Within PBE, Na3TiF8 [Cmcm] is found to have a unit-cell volume (Z = 4) of 720.4 Å³ and a volume per atom of 15.01 Å³.
Li3Fe2O5 [P1] was studied in r²SCAN+U, where its unit-cell volume equals 176.2 Å³ and its number of formula units Z equals 2.
Within r2SCAN, SrLu2O4 [Cmcm] is found to have a unit-cell volume of 394.2 Å³, a number of formula units Z of 4 and a volume per atom of 14.08 Å³.
CsVO2 [I-42d] was studied in r²SCAN+rVV10, where its unit-cell volume (16 atoms) equals 291.0 Å³.
KCu2TaSe4 [Ama2] was studied in PET-MAD-S 1.6 (machine-learned potential), where its unit-cell volume (32 atoms) equals 838.7 Å³ and its volume per atom equals 26.21 Å³.
Within r²SCAN+rVV10, NaTe [P2_1/c] is found to have a unit-cell volume (8 atoms) of 232.0 Å³.
Within r2SCAN, Sc4RhIn3 [P4/mmm] is found to have a unit-cell volume (8 atoms) of 167.4 Å³.
PdPtGeSi [P4mm] was studied in MACE-MPA-0 (machine-learned potential), where its unit-cell volume (4 atoms) equals 60.76 Å³.
MgCd2InPd6Si2 [R3m] was studied in mBEEF, where its unit-cell volume (hexagonal axes) equals 580.4 Å³ and its number of atoms in the cell equals 36.
C13H14ClN3O2 [P2_1] was studied in r²SCAN+rVV10, where its unit-cell volume equals 635.6 Å³, its number of formula units Z equals 2 and its volume per atom equals 9.630 Å³.
cubic SrZrO3 [Pm-3m] was studied in PBE, where its unit-cell volume equals 72.64 Å³ and its number of formula units Z equals 1.
Within r2SCAN, Ti3NiPt2GaAl2 [Amm2] is found to have a unit-cell volume of 269.5 Å³ and a number of formula units Z of 2.
ordered Ge0.3Si0.7 [Imm2] was studied in PBEsol, where its unit-cell volume (20 atoms) equals 415.4 Å³.
Within MACE-MPA-0 (machine-learned potential), Cs2SnCl3Br [I4mm] is found to have a unit-cell volume of 572.8 Å³ and a number of formula units Z of 2.
Cs3LiSn4 [P21] was studied in r2SCAN, where its unit-cell volume equals 744.3 Å³ and its number of atoms in the cell equals 16.
Within r2SCAN, KPtAs [P213] is found to have a unit-cell volume of 299.4 Å³ and a number of atoms in the cell of 12.